{"formula": "monoclinic BONH2", "sg": "P21/c, no. 14", "xc": "HSE06+D3", "unit cell volume (Z = 4) [Å³]": 167.0, "volume per atom [Å³]": 8.350}
{"formula": "rhombohedral BaSnRuO5", "sg": "R3m, no. 160", "xc": "DFT (r2SCAN)", "volume of the unit cell (hexagonal axes, Z = 12) [Å³]": 1230, "volume per atom [Å³]": 12.81}
{"formula": "orthorhombic ordered CsK0.25Rb0.75HgTe", "sg": "P222, no. 16", "xc": "DFT (r2SCAN)", "unit cell volume (16 atoms) [Å³]": 678.8}
{"formula": "monoclinic SnTeS4", "sg": "C2/m, no. 12", "xc": "MACE-MPA-0+D3(BJ) (machine-learned potential)", "cell volume V [Å³]": 279.9, "number of formula units Z": 2, "volume per atom [Å³]": 23.33}